Computed values

At the r2SCAN meta-GGA level, orthorhombic Y3Co2Sn3 (space group Cmcm, No. 63) shows a ΔH_f of -0.56 eV/atom. According to r2SCAN meta-GGA, VReBe4 (space group F-43m) has a ΔH_f of -0.46 eV/atom. At the r2SCAN+rVV10 level, monoclinic NaIn2NpCl6 (space group C2/m, No. 12) shows a ΔH_f of -1.78 eV/atom. At the r2SCAN meta-GGA level, orthorhombic MgTa3O8 (space group Immm, No. 71) shows a ΔH_f of -3.04 eV/atom. According to HSE06+D3(BJ), Ti2SnSe6 (space group P-3m1) has a ΔH_f of -0.97 eV/atom. At the r2SCAN meta-GGA level, monoclinic CoRh6Pt2 (space group C2/m, No. 12) shows a ΔH_f of -0.01 eV/atom. According to r2SCAN meta-GGA, MgHfPt4Zn2 (space group P4/mmm) has a ΔH_f of -0.86 eV/atom. According to MS0, rhombohedral V6C3B (space group R3, No. 146) (remark: doubtful: it includes the strain energy of another functional's geometry) has a ΔH_f of -0.42 eV/atom. At the rev-vdW-DF2 level, trigonal GaBNSb (space group P3m1, No. 156) shows a ΔH_f of 0.14 eV/atom. At the PET-MAD-S 1.6 (machine-learned potential) level, orthorhombic Ag3PSe4 (space group Pmn21, No. 31) shows a ΔH_f of -0.17 eV/atom. According to PBEsol+D3, monoclinic In4SnO8 (space group C2/m, No. 12) (remark: doubtful: it relaxed to a cell whose proportions differ from the given one's by over 8%) has a ΔH_f of -1.60 eV/atom. According to rev-vdW-DF2, monoclinic CuTaF6 (space group C2/m, No. 12) has a ΔH_f of -2.73 eV/atom. At the r2SCAN meta-GGA level, orthorhombic BaPb3Te4 (space group Cmmm, No. 65) shows a ΔH_f of -0.89 eV/atom. At the r2SCAN+rVV10 level, tetragonal MgBe2WN4 (space group I-42m, No. 121) shows a ΔH_f of -0.95 eV/atom. According to r2SCAN+SOC, hexagonal Si3Sb4 (space group P63/m, No. 176) has a ΔH_f of 0.42 eV/atom. According to r2SCAN+SOC, orthorhombic Ta3W2C5 (space group Immm, No. 71) (remark: doubtful: it includes the strain energy of another functional's geometry) has a ΔH_f of -0.33 eV/atom. According to r2SCAN meta-GGA, orthorhombic HfMn6Al6 (space group Imm2, No. 44) has a ΔH_f of -0.28 eV/atom. At the r2SCAN+rVV10 level, Sr2Ca2Bi2O (space group I4/mmm) shows a ΔH_f of -1.80 eV/atom. According to HSE06 hybrid DFT, MnNiP (space group P4/nmm) (remark: doubtful: it includes the strain energy of another functional's geometry) has a ΔH_f of -0.38 eV/atom. At the r2SCAN meta-GGA level, tetragonal CaAu4Cd2 (space group I4/mmm, No. 139) shows a ΔH_f of -0.49 eV/atom. According to r2SCAN+rVV10, orthorhombic Ir3Ge2Te (space group P212121, No. 19) (spin-unpolarized) has a ΔH_f of -0.20 eV/atom. According to GGA-PBEsol, Pb2SO (space group Pmma) has a ΔH_f of -0.62 eV/atom. At the optB86b-vdW level, RbKZn2P2 (space group P-3m1) shows a ΔH_f of -0.49 eV/atom. Experimentally, Ga2S3 (Cc) has a formation enthalpy of -516.3 kJ/mol (298 K). At the HSE06 hybrid DFT level, monoclinic gallium(III) sulfide (space group Cc, No. 9) shows a ΔH_f of -0.79 eV/atom. At the r2SCAN meta-GGA level, tetragonal YSc3Ga4 (space group P4/mmm, No. 123) shows a ΔH_f of -0.62 eV/atom. According to r2SCAN+rVV10, orthorhombic K2P3 (space group Fmmm, No. 69) has a ΔH_f of -0.56 eV/atom. At the r2SCAN meta-GGA level, CoO2 (space group P42/mnm) shows a ΔH_f of -1.12 eV/atom. When Sn2S3 (orthorhombic, Pnma) is measured, the formation enthalpy is -263.6 kJ/mol (298 K). According to rVV10, monoclinic tin sesquisulfide (space group P21/m, No. 11) has a ΔH_f of -0.49 eV/atom. Experimentally, Mo3Si (Pm-3n) has a formation enthalpy of -27.82 kcal/mol (298 K). According to DFT-LDA, Cr3Si-type trimolybdenum silicide has a ΔH_f of -0.37 eV/atom. According to r2SCAN+rVV10, monoclinic La4GaTe2Se (space group P2/m, No. 10) has a ΔH_f of -1.67 eV/atom. According to GGA-PBEsol, tetragonal Mg2ScCu3 (space group P4/mmm, No. 123) has a ΔH_f of -0.13 eV/atom. According to r2SCAN+rVV10, triclinic Ag2Cu2O2(SeO3) (space group P-1, No. 2) has a ΔH_f of -0.58 eV/atom.